cubic Fe31Ga (Fm-3m, cubic) / r2SCAN / largest local moment 2.81 μB / saturation magnetic polarisation Js 2.51 T / magnitude of the spin polarization at the Fermi level 70 % / magnetic energy difference ΔE = E_other − EFM (lowest-energy other order) 144 meV per magnetic atom